{"formula": "La3Au3Al4Ga2", "sg": "Cm, monoclinic", "xc": "r2SCAN meta-GGA", "minimum first-shell distance around Al [Å]": 2.573, "maximum first-shell bond length around aluminum [Å]": 2.864}
{"formula": "NaVO2F2", "sg": "P21, monoclinic", "xc": "r2SCAN meta-GGA", "b-axis electron effective mass [mₑ]": 1.1}
{"formula": "Zr5Ir3 (0001)", "sg": "P63/mcm, hexagonal", "xc": "r2SCAN meta-GGA", "surface energy per unit area [J/m²]": 1.70}
{"formula": "delafossite LuAgO2", "xc": "r2SCAN meta-GGA", "highest polar longitudinal optical phonon frequency [cm⁻¹]": 639}
{"formula": "Mo2RuB2", "sg": "Pnnm", "xc": "r2SCAN meta-GGA", "remark": "metallic, and in good metals electrons carry most of the heat", "Pugh's ratio B/G": 1.92, "speed of sound (longitudinal) [km/s]": 7.54, "transverse elastic wave velocity v_t [km/s]": 4.18, "v_m [km/s]": 4.66, "Debye temperature θ_D [K]": 624, "minimum lattice thermal conductivity [W m⁻¹ K⁻¹]": 1.8}
{"formula": "monolayer PdSe2 in contact with Bi(01-12)", "xc": "r2SCAN+rVV10 with HSE06 band edges", "remark": "this method failed a lab check: a barrier's change between two contacts, against spectra", "electron Schottky barrier [eV]": 0.662, "hole Schottky barrier [eV]": 1.58}
{"formula": "BeGeP2", "sg": "I-42d", "case": "interstitial H", "xc": "r2SCAN with HSE06 band edges", "E_ZPL (hole capture, initial charge -1) [eV]": 1.12, "Franck-Condon shift d_FC for capture of a hole by a center of charge -1 [eV]": 0.43, "mean energy of the phonons coupled to hole capture by a centre of charge -1 [meV]": 35, "HR factor S, lower limit (h⁺ capture, charge state -1)": 12.2, "classical hole capture barrier from the configuration coordinate diagram (initial charge -1) [eV]": 0.28, "luminescence band maximum for radiative capture of a hole by the defect with charge -1 [eV]": 0.69}
{"formula": "Zn2VO(PO4)2", "sg": "I4cm, tetragonal", "xc": "r2SCAN+U", "pressure coefficient of the band gap dE_g/dP [meV/GPa]": 4.0, "computed band-gap deformation potential dE_g/d ln V [eV]": -0.31, "computed direct band gap deformation potential ∂E_g,dir/∂ln V [eV]": -0.44, "d ln M/d ln V": 0.21, "bulk modulus [GPa]": 77.6}
{"formula": "ordered Rb0.5Na0.25Li0.25Br", "sg": "P4mm, tetragonal", "xc": "r2SCAN meta-GGA", "formation enthalpy [eV atom⁻¹]": -1.93}
{"formula": "tetragonal SiS2", "sg": "I-42d", "case": "(110) surface, ending in S over Si, from the bulk band edges", "xc": "r2SCAN meta-GGA", "CBM depth below vacuum [eV]": 4.10}
{"formula": "K3Mg2HgF9", "sg": "P-3m1, trigonal", "xc": "r2SCAN meta-GGA", "electron DOS mass m_de [mₑ]": 0.86, "conduction-band effective DOS at 300 K [cm⁻³]": 2e+19, "energy separation to the next conduction band [eV]": 4.06, "m_h* [mₑ]": 8.4, "hole DOS effective mass [mₑ]": 20, "VB effective density of states at 300 K [cm⁻³]": 2.2e+21}
{"formula": "LiGe", "sg": "I41/a", "case": "(101) surface, ending in Li over Li, Ge and Ge", "xc": "r2SCAN meta-GGA", "work function φ [eV]": 3.58}
{"formula": "rock-salt TaC", "sg": "Fm-3m", "case": "-0.8% uniaxial strain along [110]", "xc": "DFT (PBEsol)", "electronic density of states near the Fermi level (within about 0.2 eV) [states/eV per atom]": 0.303, "average v_F [10⁵ m/s]": 9.800, "strain energy [meV atom⁻¹]": 1.200, "uniaxial tensile stress (negative in compression) [GPa]": -4.387}
{"formula": "BaSi2P2", "sg": "P42mc", "xc": "r2SCAN meta-GGA", "principal component of the electric field gradient at the phosphorus site [×10²¹ V/m²]": -6.47, "asymmetry parameter of the electric field gradient at P": 0.92}
{"formula": "Sr5Ga2Sn", "sg": "I4/mcm, tetragonal", "xc": "r2SCAN meta-GGA", "average Bader volume of Sr [Å3]": 25.0, "average Bader volume of Ga [Å3]": 44.4, "average Bader volume of Sn [Å3]": 73.2}
{"formula": "ordered Zr0.75Ti0.25O2", "sg": "I-42m, tetragonal", "case": "self-trapped electron polaron", "xc": "r2SCAN meta-GGA", "self-trapping energy E_ST [eV]": 0.80, "depth of the level below the bottom of the conduction band [eV]": 1.71, "lattice distortion energy [eV]": 0.91, "migration barrier [eV]": 0.43}